Computed values

With r2SCAN with HSE06's shift, we obtain for amorphous Ge36Si5Se59 (remark: a learned potential made the glass; this method failed a lab check: Tauc gap, between like materials) a calculated optical gap E_opt from Tauc extrapolation of 1.298 eV.